Compound; Symmetry; Theory; d_min(Na–any atom) [Å]
NaN3; C2/m; DFT (r2SCAN); 2.438